DFT results

At the DFT (r2SCAN) level, Y2ScAg6 (C2/m) shows a reflectance (λ = 450 nm) of 45 %, a reflectance (λ = 550 nm) of 46 %, a reflectance (λ = 633 nm) of 52 % and a reflectance (λ = 650 nm) of 54 %. According to r²SCAN+rVV10 with HSE06 band edges, a TiSe2 contact to ML SnO (remark: this method failed a lab check: a barrier's change between two contacts, against spectra) has an n-type Schottky barrier of 2.988 eV and a p-type Schottky barrier of 1.00 eV.